DFT results

Ni4O9P2 [P-1, triclinic] was studied in r2SCAN+U, where its P–O nearest-neighbor distance equals 1.53 Å and its Ni–O nearest-neighbor distance equals 1.99 Å.